When tetragonal Hf5CrSb9 (space group P4/n, No. 85) is calculated with GGA-PBE, the volume of the conventional unit cell (Z = 2) is 704.7 Å³.
When orthorhombic Ta2NiIrPt2Zn2 (space group C222, No. 21) is calculated with CHGNet 0.3.0 (machine-learned potential), the unit-cell volume is 241.4 Å³, the number of atoms in the cell is 16 and the volume per atom is 15.09 Å³.
When hexagonal Mn2B (space group P-62m, No. 189) is calculated with r²SCAN, the unit-cell volume (9 atoms) is 86.40 Å³.
We ran HSE06+D3(BJ) on monoclinic Pt3S4TeSe (space group Cm, No. 8) (remark: doubtful: it relaxed to a cell whose proportions differ from the given one's by over 8%) and found that its cell volume V (18 atoms) is 335.5 Å³.
When h-YInO3 is calculated with r²SCAN, the cell volume V (Z = 6) is 420.2 Å³ and the volume per atom is 14.01 Å³.
When rhombohedral Na2SnTeO6 (space group R-3, No. 148) is calculated with MACE-MPA-0 (machine-learned potential), the unit cell volume (hexagonal axes) is 362.2 Å³ and the number of atoms in the cell is 30.
When CsKBaCdBi2 (space group Pmc21) is calculated with r2SCAN+rVV10, the cell volume V (12 atoms) is 486.5 Å³.
When monoclinic Hg2SnBr8 (space group C2/m, No. 12) is calculated with r2SCAN+rVV10, the volume of the conventional unit cell (22 atoms) is 722.7 Å³.
When MoGeSi (space group P4/nmm) is calculated with r²SCAN, the cell volume V is 89.95 Å³, the number of formula units Z is 2 and the volume per atom is 14.99 Å³.
When tetragonal Mn3PtO (space group P-4m2, No. 115) is calculated with r²SCAN, the volume of the unit cell (5 atoms) is 67.27 Å³.
When SrMn3O4 (space group Cc) is calculated with r2SCAN+U, the unit cell volume is 449.6 Å³ and the number of formula units Z is 4.
When TiS (space group P-6m2) is calculated with vdW-DF2, the cell volume is 32.39 Å³, the number of formula units Z is 1 and the volume per atom is 16.19 Å³.